Simulation summary

Calculations on UCrO4 (space group P21/c) with PBEsol+SOC (remark: another spin order may be lower) yield a magnetic moment of 3.67 μB/formula unit. Calculations on Ag5 B2 Pt7 (space group P31m) with r2SCAN yield a total magnetic moment of 0.00 μB per formula unit. Calculations on Ba1 Bi2 K4 (space group Pmm2) with r2SCAN yield a net magnetic moment of 0.00 μB/formula unit. Calculations on Mn1 Mo1 N2 (space group R3m) with r2SCAN yield a magnetic moment of 0.00 μB per formula unit. With r2SCAN, we obtain for C2 Cr2 Hf3 N3 (space group R3m) (remark: another spin order may be lower) a total moment μ_tot of 4.41 μB per formula unit. Calculations on Mo1 Pb1 Ti2 (space group P4/mmm) with r2SCAN yield a total spin moment of 0.00 μB/formula unit. Calculations on Ce1 Cu2 Si2 (space group I4/mmm) with r²SCAN+rVV10 (remark: in its own antiferromagnetic order) yield a total spin moment per formula unit of 0.00 μB. Calculations on Na6Mn5Se8 (space group C2) with r2SCAN (remark: the magnetic order is undecided) yield a magnetic moment of 5.00 μB per formula unit.